{"compound": "HfZrN2", "space_group": "P6_3/mmc", "method": "PBEsol+SOC", "remark": "doubtful: it includes the strain energy of another functional's geometry", "E_form [eV/atom]": -2.00}
{"compound": "ScMg6Y", "space_group": "P4/mmm", "method": "DFT-LDA", "remark": "without LO-TO splitting", "highest-frequency Γ mode without LO–TO splitting [cm⁻¹]": 250}